| compound | space group | functional | result |
|---|---|---|---|
| La$_{3}$Ir$_{2}$Cu$_{3}$ | Cmcm, no. 63 | r²SCAN | plasma frequency 1.92 eV; rms Fermi velocity 2.36 ×10⁵ m/s; resistivity times mean free path 35.4 ×10⁻¹⁶ Ω m²; lowest plasma frequency 1.76 eV; highest plasma frequency 2.09 eV; resistivity times mean free path along best axis 29.4 ×10⁻¹⁶ Ω m² |
| PtZn$_{5}$ | P-62m, no. 189 | r²SCAN | plasma frequency 7.61 eV; rms Fermi velocity 11.3 ×10⁵ m/s; resistivity times mean free path 9.79 ×10⁻¹⁶ Ω m²; lowest plasma frequency 7.15 eV; highest plasma frequency 8.46 eV; resistivity times mean free path along best axis 8.17 ×10⁻¹⁶ Ω m² |
| Am2ZrTiO6 | I4/m | r2SCAN+U | plasma frequency 0.25 eV; rms Fermi velocity 0.92 ×10⁵ m/s; resistivity times mean free path 902 ×10⁻¹⁶ Ω m²; lowest plasma frequency 0.22 eV; highest plasma frequency 0.26 eV; resistivity times mean free path along best axis 836 ×10⁻¹⁶ Ω m² |
| La$_{3}$GeTe$_{2}$ | Immm, no. 71 | r2SCAN+rVV10 | plasma frequency 3.26 eV; rms Fermi velocity 6.06 ×10⁵ m/s; resistivity times mean free path 28.5 ×10⁻¹⁶ Ω m²; lowest plasma frequency 3.00 eV; highest plasma frequency 3.47 eV; resistivity times mean free path along best axis 25.7 ×10⁻¹⁶ Ω m² |
| Li$_{4}$MgPt$_{2}$Al | P-4m2, no. 115 | r²SCAN | plasma frequency 5.65 eV; rms Fermi velocity 7.75 ×10⁵ m/s; resistivity times mean free path 12.6 ×10⁻¹⁶ Ω m²; lowest plasma frequency 5.03 eV; highest plasma frequency 5.93 eV; resistivity times mean free path along best axis 11.5 ×10⁻¹⁶ Ω m² |
| HfZrMnRh | F-43m, no. 216 | r²SCAN | plasma frequency 2.72 eV; rms Fermi velocity 3.97 ×10⁵ m/s; resistivity times mean free path 28.4 ×10⁻¹⁶ Ω m² |
| lanthanum diarsenide (LaAs$_{2}$) | Cmce, no. 64 | r2SCAN+rVV10 | plasma frequency 4.56 eV; rms Fermi velocity 7.23 ×10⁵ m/s; resistivity times mean free path 22.5 ×10⁻¹⁶ Ω m²; lowest plasma frequency 0.75 eV; highest plasma frequency 6.12 eV; resistivity times mean free path along best axis 12.0 ×10⁻¹⁶ Ω m² |
| AlBC | P-6m2 | r²SCAN | plasma frequency 3.42 eV; rms Fermi velocity 6.18 ×10⁵ m/s; resistivity times mean free path 29.2 ×10⁻¹⁶ Ω m²; lowest plasma frequency 3.30 eV; highest plasma frequency 3.49 eV; resistivity times mean free path along best axis 24.1 ×10⁻¹⁶ Ω m² |
| HfFe$_{6}$Ga$_{6}$ | Immm, no. 71 | r²SCAN | plasma frequency 2.93 eV; rms Fermi velocity 3.59 ×10⁵ m/s; resistivity times mean free path 22.8 ×10⁻¹⁶ Ω m²; lowest plasma frequency 2.65 eV; highest plasma frequency 3.29 eV; resistivity times mean free path along best axis 21.1 ×10⁻¹⁶ Ω m² |
| PrMgRh | Pnma, no. 62 | r²SCAN | plasma frequency 3.47 eV; rms Fermi velocity 4.57 ×10⁵ m/s; resistivity times mean free path 20.4 ×10⁻¹⁶ Ω m²; lowest plasma frequency 2.90 eV; highest plasma frequency 3.88 eV; resistivity times mean free path along best axis 15.6 ×10⁻¹⁶ Ω m² |
| BaGaBi$_{3}$ | Pmn2$_{1}$, no. 31 | r2SCAN+rVV10 | plasma frequency 3.01 eV; rms Fermi velocity 4.84 ×10⁵ m/s; resistivity times mean free path 28.8 ×10⁻¹⁶ Ω m²; lowest plasma frequency 2.70 eV; highest plasma frequency 3.35 eV; resistivity times mean free path along best axis 24.4 ×10⁻¹⁶ Ω m² |
| CaPdAlGe$_{2}$ | I-4m2, no. 119 | r²SCAN | plasma frequency 4.49 eV; rms Fermi velocity 8.45 ×10⁵ m/s; resistivity times mean free path 21.0 ×10⁻¹⁶ Ω m²; lowest plasma frequency 3.75 eV; highest plasma frequency 4.82 eV; resistivity times mean free path along best axis 18.7 ×10⁻¹⁶ Ω m² |
| Sr$_{3}$BiO$_{6}$ | R-3, no. 148 | r²SCAN | plasma frequency 0.72 eV; rms Fermi velocity 0.77 ×10⁵ m/s; resistivity times mean free path 82.3 ×10⁻¹⁶ Ω m²; lowest plasma frequency 0.60 eV; highest plasma frequency 0.77 eV; resistivity times mean free path along best axis 75.4 ×10⁻¹⁶ Ω m² |
| Hf3TaGa2 | Fmm2 | r²SCAN | plasma frequency 3.47 eV; rms Fermi velocity 3.63 ×10⁵ m/s; resistivity times mean free path 16.1 ×10⁻¹⁶ Ω m²; lowest plasma frequency 3.04 eV; highest plasma frequency 4.01 eV; resistivity times mean free path along best axis 11.9 ×10⁻¹⁶ Ω m² |
| Y$_{3}$Ni$_{3}$Zn | Cmcm, no. 63 | r²SCAN | plasma frequency 3.16 eV; rms Fermi velocity 3.52 ×10⁵ m/s; resistivity times mean free path 18.5 ×10⁻¹⁶ Ω m²; lowest plasma frequency 2.15 eV; highest plasma frequency 4.41 eV; resistivity times mean free path along best axis 10.3 ×10⁻¹⁶ Ω m² |
| LaAg3Sn2 | C2/m | r²SCAN | plasma frequency 3.60 eV; rms Fermi velocity 6.38 ×10⁵ m/s; resistivity times mean free path 25.4 ×10⁻¹⁶ Ω m²; lowest plasma frequency 2.65 eV; highest plasma frequency 4.25 eV; resistivity times mean free path along best axis 18.5 ×10⁻¹⁶ Ω m² |